At the rVV10 level, PtPdTe₃S (space group P3m1) shows a unit-cell volume (Z = 1) of 144.8 Å³.

At the PBEsol level, MgHfRhGa (space group F4̄3m) shows a volume of the conventional unit cell (16 atoms) of 263.5 Å³ and a volume per atom of 16.47 Å³.

At the revTPSS level, AlO(OH) (aluminum oxyhydroxide) (space group Pmn2₁) shows a unit-cell volume of 57.52 Å³ and a number of formula units Z of 2.

At the Stillinger-Weber (force field) level, Hg₃ZnSe₂Te₂ (space group R3m) shows a unit cell volume (hexagonal axes) of 701.8 Å³ and a number of atoms in the cell of 24.

According to PBE+D2, β-Sn (space group I41/amd) has a unit cell volume (4 atoms) of 108.0 Å³.

At the r2SCAN level, TiGe5 (space group Pmma) shows a cell volume (Z = 12) of 1474 Å³.

At the OFR2 level, D023 zirconium trialuminide shows a volume of the unit cell (Z = 4) of 273.9 Å³.

According to r2SCAN, AgPt₃ (space group Pmmm) has a volume of the conventional unit cell (4 atoms) of 62.88 Å³ and a volume per atom of 15.72 Å³.

At the r2SCAN level, EuPd₂Sn₂ (space group P4/nmm) shows a conventional cell volume (Z = 2) of 226.8 Å³.

At the PET-OMAD-S+D3(BJ) (machine-learned potential) level, HfSH₂ (space group R3̄m) shows a cell volume V (hexagonal axes, Z = 6) of 261.6 Å³ and a volume per atom of 10.90 Å³.

According to r2SCAN, Ag₂HgSnSe₂S₂ (space group C2) has a unit cell volume of 420.6 Å³ and a number of formula units Z of 2.

According to r2SCAN, CsAgS3 (space group C2/c) has a unit-cell volume of 572.2 Å³ and a number of atoms in the cell of 20.

At the MS1 level, InGa₅P₃Sb₃ (space group P3m1) shows a unit cell volume of 307.1 Å³ and a number of atoms in the cell of 12.

According to r2SCAN, BaAl₂As₂O₇ (space group R32) has a volume of the unit cell (hexagonal axes, 36 atoms) of 590.0 Å³.

According to PBEsol, La₃AlC (space group Pm3̄m) has a unit cell volume (Z = 1) of 135.2 Å³.

According to HSE06, AgGa₃As₂Se₂ (space group P4̄m2) has a volume of the conventional unit cell of 192.6 Å³, a number of atoms in the cell of 8 and a volume per atom of 24.08 Å³.

At the r2SCAN+D3(BJ) level, Zr₃SeS₅ (space group R3) shows a unit cell volume (hexagonal axes) of 628.1 Å³ and a number of formula units Z of 3.

At the r2SCAN+D4 level, HgCdAsBr (space group Pmma) shows a conventional cell volume of 494.9 Å³ and a number of formula units Z of 4.

According to PBEsol, InGaBAlP₄ (space group Pm) has a unit cell volume of 152.3 Å³ and a number of formula units Z of 1.

At the LDA level, Pd2AuCu (space group P4/mmm) shows a unit cell volume of 56.16 Å³ and a number of formula units Z of 1.

At the PBEsol level, GaSc4N5 (space group I4/m) shows a unit-cell volume of 217.2 Å³ and a number of formula units Z of 2.

According to r2SCAN, Ca₂Pd₃AuSi₄ (space group P4̄m2) has a unit cell volume of 177.2 Å³ and a number of formula units Z of 1.

At the r2SCAN level, high quartz (silica) (remark: doubtful) shows a cell volume V of 123.0 Å³ and a number of atoms in the cell of 9.

According to r2SCAN, ScCrO₄Cl (space group P1̄) has a unit cell volume (Z = 2) of 200.2 Å³.